Formula	Space group	Functional	Result
La$_{2}$Pd$_{3}$Al$_{4}$Ge	P$\bar{4}$m2, tetragonal	DFT-r2SCAN	unit cell volume (Z = 1) 198.7 Å³
H$_{2}$Si$_{2}$O$_{3}$	R$\bar{3}$, rhombohedral	r2SCAN+rVV10	unit cell volume (hexagonal axes, Z = 12) 1015 Å³
Zr$_{8}$Ge$_{7}$OsO$_{32}$	I$\bar{4}$, tetragonal	DFT-r2SCAN	unit cell volume (96 atoms) 1013 Å³
In$_{4}$AlGaP$_{4}$As$_{2}$	C222, orthorhombic	DFT-PBE	unit cell volume 609.5 Å³; number of formula units Z 2; volume per atom 25.40 Å³
VAs	I4$_{1}$md, tetragonal	rev-vdW-DF2	unit cell volume 120.3 Å³; number of atoms in the cell 8
HfSn$_{3}$O$_{8}$	P422, tetragonal	r2SCAN+SOC	unit cell volume 133.5 Å³; number of atoms in the cell 12
YNiSb	F-43m	DFT (LDA)	unit cell volume 240.6 Å³; number of formula units Z 4
C11H12O4	Cc	r2SCAN+rVV10	unit cell volume 895.3 Å³; number of formula units Z 4; volume per atom 8.290 Å³